| compound | symmetry | theory | result |
|---|---|---|---|
| As2CaTl2 | P63/mmc | DFT-PBEsol | unit-cell volume 278.0 Å³; number of atoms in the cell 10 |
| WC-type NbN | P-6m2 | DFT-PBEsol | unit-cell volume (2 atoms) 21.19 Å³ |
| B1 indium(III) nitride | - | PET-OMat-S (machine-learned potential) | unit-cell volume 104.8 Å³; number of atoms in the cell 8; volume per atom 13.10 Å³ |
| Cd3F12Tl4 | R-3m | DFT (r2SCAN) | unit-cell volume (hexagonal axes) 1024 Å³; number of formula units Z 3; volume per atom 17.96 Å³ |
| Au4N2Ta3 | P63/mmc | DFT (r2SCAN) | unit-cell volume 261.9 Å³; number of atoms in the cell 18; volume per atom 14.55 Å³ |
| F48HfIn7Sc7Sr | P1 | r²SCAN0 | unit-cell volume (Z = 1) 1032 Å³ |
| 2H-zinc(II) sulfide | - | optB88-vdW | unit-cell volume 81.94 Å³; number of formula units Z 2 |
| AlCd2GaIn2O8 | R3m | DFT-PBEsol | unit-cell volume (hexagonal axes) 524.0 Å³; number of atoms in the cell 42 |